First-principles data

1. In$_{2}$SeS, free-standing 2D crystal: LDA (remark: doubtful) EA 4.49 eV
2. Mg$_{5}$Sn$_{2}$ (space group #12): PET-OMAD-S (machine-learned potential) average volume per atom 22.3 Å3/atom
3. MnP$_{4}$O$_{12}$ (space group #4): r2SCAN+U elastic constant C$_{44}$ 22.3 GPa, elastic constant C$_{55}$ 27.8 GPa, elastic constant C$_{66}$ 35.9 GPa, elastic constant C$_{15}$ 15.0 GPa, elastic constant C$_{25}$ -2.7 GPa, elastic constant C$_{35}$ 11.4 GPa
4. Ti2WAl3 (space group Cmmm): GGA-PBEsol lowest ω$_{opt}$(Γ) (< 0 if imaginary) 174.1 cm-1
5. Ca$_{2}$CuFeO$_{3}$S (space group #129): HSE clamped-ion dielectric permittivity ε(∞) 5.09, optical refractive index 2.26, optical anisotropy Δn 0.107, sub-bandgap reflectance 0.149, α$_{el}$ 14.9 Å³ per formula unit
6. C$_{12}$H$_{19}$NO$_{2}$ (space group #9): r2SCAN+rVV10 average volume per atom 7.3 Å3/atom
7. La$_{6}$Pb$_{3}$O$_{2}$ (space group #139), constrained to the La$_{6}$Sn$_{3}$O$_{2}$ lattice: MACE-MPA-0 (machine-learned potential) lowest ω$_{opt}$(Γ) (< 0 if imaginary) 32.18 cm-1
8. NaCaScBr$_{6}$ (space group #163): r2SCAN+rVV10 shifted to the HSE06 gap ordinary refractive index at 589 nm 1.88, refractive index n in the crystallographic c direction at λ = 589 nm 1.87